Simulation summary

Compound & Symmetry & System & Theory & Remark & γ_surf [J/m^2] \\
\hline
SrMg5Si2 & Immm & (001) surface & r2SCAN & - & 0.84 \\
Na3Ge3TaSi2O14 & P1 & (010)-oriented surface & r2SCAN & - & 1.05 \\
ordered Zr0.75Ti0.25N & I4/mmm & (001)-oriented surface & r2SCAN & - & 1.55 \\
NaErCl4 (sodium erbium chloride) & P2/c & (100)-oriented surface, top layer a half layer of Na, then Cl & r²SCAN+rVV10 & - & 0.29 \\
ZnGa6ON6 & P63 & (11-20) surface & r2SCAN & - & 1.67 \\
InGa2Cl7 (indium gallium chloride) & Pna2_1 & (010)-oriented surface, top layer Cl, then a half layer of Cl and Cl & r²SCAN+rVV10 & - & 0.15 \\
Co3GaGe2 (cobalt gallium germanide) & P6/mmm & (0001)-oriented surface & r2SCAN & - & 1.44 \\
TeS4O14 & P2_1/c & (10-2)-oriented surface & r²SCAN+rVV10 & - & 0.26 \\
NaSn2I5 & Cmcm & (100) surface & r2SCAN & - & 0.09 \\
AgTaO3 (silver tantalum oxide) & P4/mbm & (201)-oriented surface, top layer a half layer of AgO, then O & r2SCAN & - & 1.00 \\
Ir2TaGa intermetallic & P4/mmm & (001)-oriented surface & r2SCAN & - & 2.02 \\
LaMnN2 (lanthanum manganese nitride) & Pmmn & (001)-oriented surface, top layer N, then La & r2SCAN & - & 1.08 \\
spinel MgAl2S4 & - & (100)-oriented surface & r2SCAN & may be polar & 0.86 \\
Mg2CdSe3 (magnesium cadmium selenide) & Cc & (13-3)-oriented surface & r²SCAN+rVV10 & - & 0.58 \\
Sc2ZrWOs4 intermetallic & P4/mmm & (101)-oriented surface & r2SCAN & - & 2.85 \\
Li3RhH6 (lithium rhodium hydride) & Pnma & (100)-oriented surface, top layer Li, then LiH2 & r2SCAN & - & 0.34 \\